Calculated properties

DFT (LDA) predicts that NbIrCoAl intermetallic (#216) has a unit cell volume of 219.5 Å³ and a number of atoms in the cell of 16. SCAN+rVV10 predicts that HgSiTe (#31) has a cell volume (6 atoms) of 155.7 Å³. r2SCANh predicts that spiroffite (Mn₂Te₃O₈) has a unit cell volume (52 atoms) of 815.4 Å³. MACE-MPA-0+D3(BJ) (machine-learned potential) gives ordered Hf₀.₅Zr₀.₅O₂ (#115) a unit cell volume of 67.85 Å³ and a number of atoms in the cell of 6.